Computed values

- Sn2ZrS6 [P-31m]: vdW-DF2 volume of the unit cell (Z = 1) 231.9 Å³
- SrPbNd4O8 [Amm2]: PET-OMat-S (machine-learned potential) volume of the unit cell (Z = 2) 479.6 Å³, volume per atom 17.13 Å³
- AlSb: r2SCAN meta-GGA cell volume V 235.7 Å³, number of atoms in the cell 8
- TiSiO4 [Cmmm]: PET-MAD-S 1.6 (machine-learned potential) unit cell volume (12 atoms) 108.9 Å³
- InAlPd4La [I-4m2]: PET-OMat-S (machine-learned potential) cell volume V (14 atoms) 261.7 Å³
- KRbBr2F2 [Cmcm]: optB88-vdW conventional cell volume (24 atoms) 603.6 Å³, volume per atom 25.15 Å³
- AlY6Te2 [P-62m]: PET-OMat-S (machine-learned potential) volume of the conventional unit cell (9 atoms) 252.5 Å³
- ordered SrZn1.5Cd2.5 [P-4m2]: DFT (PBEsol) volume of the conventional unit cell 234.6 Å³, number of atoms in the cell 10, volume per atom 23.46 Å³